{"formula": "hexagonal Ti₃V₂Ge₃", "sg": "P6₃/mcm, #193", "xc": "r²SCAN with spin-orbit coupling in second variation", "orbital magnetic moment of the most magnetic atom (r2SCAN) [μB]": -0.016}